{"compound": "MgAl2O4 spinel", "space_group": "Fd-3m", "system": "Al 2p3/2 core level", "method": "HSE06", "binding energy from the valence band top [eV]": 70.56}